{"formula": "LaTaO₄", "sg": "I4₁/a, #88", "xc": "PET-OMat-S (machine-learned potential)", "volume of the unit cell [Å³]": 345.9, "number of atoms in the cell": 24}
{"formula": "CuNH₂", "sg": "Cmcm, #63", "xc": "optB86b-vdW", "volume of the unit cell (16 atoms) [Å³]": 169.0}
{"formula": "MoGeSi", "sg": "P4/mmm", "xc": "LAK", "volume of the unit cell [Å³]": 87.02, "number of atoms in the cell": 6, "volume per atom [Å³]": 14.50}
{"formula": "rock-salt LaN", "sg": "Fm3̄m, #225", "xc": "LDA", "volume of the unit cell (Z = 4) [Å³]": 144.0}
{"formula": "KNa2AuO2", "sg": "Imm2", "xc": "vdW-DF-C09", "volume of the unit cell [Å³]": 234.5, "number of formula units Z": 2}
{"formula": "ordered V₃W₀.₅Mo₀.₅", "sg": "Amm2, #38", "xc": "r²SCAN", "volume of the unit cell [Å³]": 222.7, "number of atoms in the cell": 16, "volume per atom [Å³]": 13.92}
{"formula": "CsRb₂RhO₄", "sg": "I4̄m2, #119", "xc": "r²SCAN", "volume of the unit cell [Å³]": 331.5, "number of atoms in the cell": 16, "volume per atom [Å³]": 20.72}
{"formula": "filled skutterudite LaOs₄Sb₁₂", "xc": "PET-MAD-S 1.6 (machine-learned potential)", "volume of the unit cell (Z = 2) [Å³]": 820.3, "volume per atom [Å³]": 24.13}